DFT results

Li2CuSb [F-43m] was studied in r²SCAN, where its calculated band gap equals 0.76 eV.